Computed values

Task: estimate the r2SCAN result for In6Y5La (Immm).
Answer: ρλ figure of merit along the worst transport axis 28.9 ×10⁻¹⁶ Ω m²

Q: What does r2SCAN give for Sn4Rh3MgLa2 (P-4m2)?
A: The ρλ figure of merit along the worst transport axis is 37.5 ×10⁻¹⁶ Ω m².